First-principles data

When Ca₄CdO₅ (I4/m) (face: (3 1 0)) is calculated with a search for surface states (r²SCAN), the computed total in-gap energy width of surface states is 0.51 eV, the computed band gap narrowing due to occupied surface states is 0.16 eV and the computed in-gap extent of unoccupied surface states below the bulk CBM is 0.35 eV.